{"formula": "PdH2S4O14", "sg": "P2_1/c, #14", "xc": "r²SCAN+rVV10", "palladium phonon band centre [cm^-1]": 149, "hydrogen phonon band centre [cm^-1]": 1543, "sulfur phonon band centre [cm^-1]": 661, "oxygen phonon band centre [cm^-1]": 519}
{"formula": "intermetallic TaRh6Ir", "sg": "P4/mmm, #123", "xc": "r2SCAN meta-GGA", "shear modulus G [GPa]": 158, "tensile modulus [GPa]": 402, "ν": 0.27, "calculated density [g/cm^3]": 14.5, "bulk modulus B [GPa]": 293, "AU": 0.27}
{"formula": "Ca2NiSi2", "sg": "C2/m", "case": "(20-1) surface, no spin", "xc": "r2SCAN meta-GGA", "work function Φ [eV]": 2.3}
{"formula": "Nb3B2(100) grown on Ca3SnO(110)", "xc": "r²SCAN+rVV10", "remark": "this method failed a lab check: work of separation", "ideal work of separation (W_sep) [J/m²]": 1.81}
{"formula": "stishovite (SiO2)", "sg": "P42/mnm", "case": "(210) surface", "xc": "r2SCAN meta-GGA", "surface energy [J/m²]": 1.7, "experiment": "SiO2 (amorphous): mean surface energy 0.259 J/m² (296 K, surface enthalpy, dried precipitated silica gel, heat of solution calorimetry)"}
{"formula": "C5H3CuIN3S", "sg": "P21/c", "xc": "r²SCAN+rVV10 shifted to the HSE06 gap", "refractive index in the long-wavelength limit": 1.98, "optical dielectric constant": 3.92, "n at 589 nm": 2.08, "zero-frequency electronic birefringence Δn(0)": 0.489, "optical birefringence at 589 nm": 0.554, "direct absorption onset at α = 1 μm⁻¹ [eV]": 2.53}
{"formula": "molybdenum rhodium phosphide (MoRhP)", "sg": "Pnma, #62", "xc": "r2SCAN meta-GGA", "volume-normalized absorption cross section of a small nanosphere in water (400–700 nm) [μm²/μm³]": 10, "volume-normalized absorption cross section of a small nanosphere in water (700–1350 nm) [μm²/μm³]": 3.4}
{"formula": "lanthanum molybdenum oxide (La2MoO6)", "sg": "I4_1/acd, #142", "case": "native La interstitial", "xc": "r²SCAN with HSE06 band edges", "ZPL energy for hole capture by the +2 charge state [eV]": 2.53, "Franck–Condon shift for hole capture at charge +2 [eV]": 0.41, "average phonon energy for hole capture in charge state +2 [meV]": 75, "Huang–Rhys factor (lower bound) for hole capture in the +2 charge state": 5.6, "classical hole capture barrier (q = +2) [eV]": 2.69, "PL peak position for radiative hole capture by the +2 charge state [eV]": 2.11}
{"formula": "rubidium lutetium phosphide (Rb3LuP2)", "sg": "Ibam, #72", "xc": "HSE06 hybrid DFT", "calculated minimum direct energy gap [eV]": 1.46, "calculated SOC-corrected band gap [eV]": 1.46}
{"formula": "Er2GeCl2", "sg": "P-3m1, #164", "xc": "r²SCAN+rVV10 shifted to the HSE06 gap", "remark": "4f levels left out", "calculated absorption onset energy minus bandgap [eV]": 0.57, "direct absorption onset at α = 10 μm⁻¹ [eV]": 1.00, "coefficient of direct absorption for 589 nm light [per μm]": 37, "maximum theoretical PV efficiency for a 0.5-micrometer-thick absorber (direct absorption only) [%]": 5.8}
{"formula": "Li4OBr2", "sg": "I4/mmm, #139", "case": "(110) plane strained biaxially by +1%", "xc": "HSE06 hybrid DFT", "calculated Eg^dir [eV]": 6.113, "directionally averaged hole effective mass (harmonic mean) [m_e]": 2.261}
{"formula": "ordered Ba0.5Ca0.5GeO3", "sg": "Fm-3m, #225", "xc": "HSE12", "V/N [Å³/atom]": 11}
{"formula": "ordered In0.25Ga0.75P0.5As0.5", "sg": "R3m, #160", "xc": "PET-OMAD-S (machine-learned potential)", "formation enthalpy [eV atom⁻¹]": -0.3}
{"formula": "CaMg5(CO3)(PO4)3(OH)", "sg": "P-1", "xc": "r²SCAN+rVV10", "shear modulus G [GPa]": 59.9, "tensile modulus [GPa]": 149, "ν": 0.24, "calculated density [g/cm^3]": 3.06, "bulk modulus B [GPa]": 93.9, "AU": 0.23, "experiment": "density 3.016 g/cm³ (heneuite, measured specific gravity)"}
{"formula": "Ba2Bi2O5(10-1) grown on SnTe(111)", "xc": "r²SCAN+rVV10", "ideal work of separation (W_sep) [J/m²]": 0.630, "closest atomic contact across the interface [Å]": 2.15, "interface dipole potential [eV]": -1.80}
{"formula": "hexagonal TlNiF3", "sg": "P63/mmc", "xc": "r²SCAN+U and HSE06", "optical dielectric constant": 3.14, "ionic contribution to the dielectric constant": 11.4, "index of refraction": 1.77, "n_max − n_min": 0.004, "below-bandgap Fresnel reflectance": 0.078, "electronic polarisability [Å³ per formula unit]": 7.05}
{"formula": "Na2Cu2HfTe4", "sg": "C2/m", "xc": "r2SCAN meta-GGA", "min. optical phonon freq. at Γ (imag. as negative) [cm^-1]": 27.33}
{"formula": "anorpiment (arsenic trisulfide)", "case": "S-on-As antisite defect, Wyckoff position 2i (0.19, 0.83, 0.16)", "xc": "r²SCAN+rVV10 with HSE06 band edges", "zero-phonon line (ZPL) for electron capture at q = 0 [eV]": 1.46, "structural relaxation energy after a defect of charge 0 captures an electron [eV]": 0.69, "mean phonon energy ħω for electron capture at q = 0 [meV]": 21, "classical energy barrier to non-radiative electron capture by the defect in charge state 0 [eV]": 0.21, "emission maximum assuming radiative electron capture by a center of charge 0 [eV]": 0.77, "emission FWHM at room temperature for electron capture in charge state 0 [eV]": 0.46}
{"formula": "MgInF3", "sg": "Pm-3m", "xc": "r2SCAN meta-GGA", "calculated density [g/cm^3]": 4.82, "E_compound − E_competing phases [meV per atom]": 95, "energy of cohesion [eV atom⁻¹]": 4.30}
{"formula": "KAuCdS2", "sg": "P2/c", "xc": "PET-OMat-S (machine-learned potential)", "V/N [Å³/atom]": 28}
{"formula": "tungsten (W)", "case": "substitutional Bi impurity, site fraction 1/32", "xc": "DFT (PBEsol)", "remark": "doubtful", "substitution energy E_sub [eV]": 3.4}
{"formula": "intermetallic Ag7Ga5", "sg": "C2/m, #12", "xc": "DFT (PBEsol)", "calculated band gap [eV]": 0.0}
{"formula": "barium gold zinc phosphide (Ba3Au2Zn2P4)", "sg": "P-3m1, #164", "case": "(0001) plane strained biaxially by -3%", "xc": "DFT (PBEsol)", "calculated band gap [eV]": 0.0}
{"formula": "barium rhodium boride (BaRh3B2)", "sg": "P6/mmm, #191", "case": "(0001) plane strained biaxially by +1%", "xc": "SevenNet-0 (machine-learned potential)", "min. optical phonon freq. at Γ (imag. as negative) [cm^-1]": 62.30}